First-principles data

Calculations on V4Mn3Fe (Pmmm, no. 47) with DFT (r2SCAN) yield an Im ε_inter at ħω = 0.5 eV of 38, an Im ε_inter at ħω = 0.75 eV of 32, an Im ε_inter at ħω = 1 eV of 28, an Im ε_inter at ħω = 1.25 eV of 20, an Im ε_inter at ħω = 1.5 eV of 19 and an Im ε_inter at ħω = 2 eV of 19.

With DFT (r2SCAN), we obtain for SrCu2In (R-3m, no. 166) an Im ε_inter at ħω = 0.5 eV of 18, an Im ε_inter at ħω = 0.75 eV of 15, an Im ε_inter at ħω = 1 eV of 16, an Im ε_inter at ħω = 1.25 eV of 20, an Im ε_inter at ħω = 1.5 eV of 12 and an Im ε_inter at ħω = 2 eV of 5.7.